Simulation summary

1. Ga₂Al₂N₃Sb (Cmm2, No. 35): hybrid DFT (HSE06) conventional cell volume (16 atoms) 232.7 Å³, volume per atom 14.54 Å³